First-principles data

Formula	Space group	Functional	Atomic volume [Å³/atom]
KN₂NaO₄	P1̄, No. 2	PBEsol	15.6